Calculated properties

crystal, space group, functional, unscreened plasma frequency [eV], Fermi-surface rms average of v_F [×10⁵ m/s], product of electrical resistivity ρ and carrier mean free path λ [×10⁻¹⁶ Ω m²], "ħω_p,min [eV]", ħω_p (max) [eV], resistivity × MFP along the best axis [×10⁻¹⁶ Ω m²]
PtNb7, R-3m, r²SCAN, 5.15, 5.65, 11.2, 5.03, 5.21, 11.1
IrRu2YC, P4/mmm, r²SCAN, 4.49, 5.78, 14.6, 3.99, 4.72, 13.4
Sn4ZnMn, I4/mcm, r²SCAN, 3.84, 5.01, 17.9, 3.56, 4.35, 14.8
ordered BaAuAs0.5P0.5, P-6m2, r²SCAN+rVV10, 1.12, 4.66, 218, 0.41, 1.34, 161
Al2PtPdNi2Ti2, P-4m2, r²SCAN, 3.95, 3.17, 10.6, 3.94, 3.97, 10.5
Fe10Mo2Y, Immm, r²SCAN, 2.47, 2.37, 21.6, 2.46, 2.48, 20.7
Al8Cr4Th, I4/mmm, r²SCAN, 2.22, 2.93, 31.3, 1.79, 2.40, 27.2
Cu2AuGa2, C2/m, r²SCAN, 6.71, 9.48, 10.8, 5.90, 7.35, 9.54
LuNiAl, P-62m, r²SCAN, 4.41, 4.44, 12.0, 3.62, 5.67, 7.35
Ga2IrEu, Cmcm, r²SCAN, 3.75, 3.83, 15.5, 2.61, 4.46, 11.3
ScRhIn2, Cmcm, r²SCAN, 4.33, 5.40, 15.1, 4.00, 4.62, 13.4
Co4Ca2Ge3P, P4mm, r²SCAN, 3.77, 4.59, 16.4, 3.66, 3.97, 16.1
InPd14Sb, P4/mmm, r²SCAN, 4.02, 3.31, 11.5, 3.96, 4.05, 11.5
InHf3P, Cmcm, r²SCAN, 3.42, 3.85, 17.1, 2.66, 4.57, 10.2
AlY2, Cmcm, r²SCAN, 3.35, 3.79, 17.3, 2.51, 3.86, 13.5
Ti2ZrO, Cmmm, r²SCAN, 3.62, 3.62, 14.8, 3.24, 4.04, 11.2
ZrPdPtAu, I-4m2, r²SCAN, 4.55, 6.48, 16.1, 4.37, 4.90, 13.7
La2Ni15Au2, R-3m, r²SCAN, 2.73, 1.72, 16.4, 2.58, 2.80, 16.3
Ta2AuAl3, P63/mmc, r²SCAN, 2.68, 4.57, 32.2, 2.18, 3.46, 19.7
Ga4Zn2Ta, I4/mmm, r²SCAN, 6.39, 8.84, 11.1, 6.38, 6.41, 10.8
RuNi3V4Zr4, Amm2, r²SCAN, 2.13, 1.83, 22.2, 1.37, 2.52, 16.7
Al2VHf, P4/mmm, r²SCAN, 3.51, 4.30, 18.5, 3.27, 3.93, 16.7
RhOsTh4Te2, P2/m, r²SCAN+rVV10, 2.99, 4.44, 25.7, 1.70, 3.48, 19.3
Ir3MnRb2O12, R-3m, r²SCAN, 1.89, 1.98, 30.6, 1.63, 2.01, 27.3